{"formula": "Y5Bi4As", "sg": "I4/mmm", "xc": "r²SCAN+rVV10", "shear modulus [GPa]": 39.7, "Young's modulus [GPa]": 98.4, "Poisson ratio": 0.24, "density [g/cm³]": 7.55, "hydrostatic bulk modulus [GPa]": 63.2, "universal anisotropy index": 1.0}
{"formula": "HgAsO₃", "sg": "P3̄1m, #162", "xc": "r²SCAN+rVV10", "shear modulus [GPa]": 28, "Young's modulus [GPa]": 77}
{"formula": "CaSn₂Se₃", "sg": "Immm, #71", "xc": "r²SCAN+rVV10", "shear modulus [GPa]": 30.8, "Young's modulus [GPa]": 77.8, "Poisson ratio": 0.26, "density [g/cm³]": 5.32, "hydrostatic bulk modulus [GPa]": 54.5, "universal anisotropy index": 1.9}
{"formula": "V2O5", "sg": "P4/nmm", "xc": "r²SCAN+rVV10", "shear modulus [GPa]": 34, "Young's modulus [GPa]": 87}
{"formula": "ScHf2Zr3N6", "sg": "C2/m", "xc": "DFT-r2SCAN", "shear modulus [GPa]": 167, "Young's modulus [GPa]": 413, "Poisson ratio": 0.24, "density [g/cm³]": 8.93, "hydrostatic bulk modulus [GPa]": 261, "universal anisotropy index": 0.24}
{"formula": "LaMnSi₂", "sg": "Cmcm, #63", "xc": "DFT-r2SCAN", "shear modulus [GPa]": 62, "Young's modulus [GPa]": 149}
{"formula": "AgPtTe₄", "sg": "P2/m, #10", "xc": "r²SCAN+rVV10", "shear modulus [GPa]": 27.8, "Young's modulus [GPa]": 70.5, "Poisson ratio": 0.27, "density [g/cm³]": 8.69, "hydrostatic bulk modulus [GPa]": 48.3, "universal anisotropy index": 1.3}
{"formula": "CoCd₃Zn₄Sn₈Sb₁₆", "sg": "I4̄, #82", "xc": "r²SCAN+rVV10", "shear modulus [GPa]": 24, "Young's modulus [GPa]": 61}